Computed values

Q: What does PBEsol+DMFT give for Ta2RuPt in Cmmm (-1.6% uniaxial strain along [001])?
A: The Sommerfeld constant is 5.020 mJ/(mol K²).

Q: What does PBEsol+DMFT give for Y$_2$IrNiB$_2$N$_2$ in No. 115?
A: The Sommerfeld constant is 6.480 mJ/(mol K²).